First-principles data

According to hybrid DFT (HSE06), NiCo2SiO4 (space group Cm) has a max abs(m) in Co atomic spheres of 2.41 μB and a max abs(m) in Ni atomic spheres of 0.89 μB.
At the optB88-vdW level, ReSTe (space group F-43m) (-1.5% uniaxial strain along [110]) shows a calculated electronic band gap of 0.0 eV.
At the DFT (r2SCAN) level, Ca21HgSn6Te28 (space group R-3) shows a B_0 of 41 GPa.
According to PBEsol+SOC, ThSi2-type YSi2 (space group I41/amd) (remark: doubtful: it includes the strain energy of another functional's geometry) has a formation energy per atom of -0.6 eV atom⁻¹.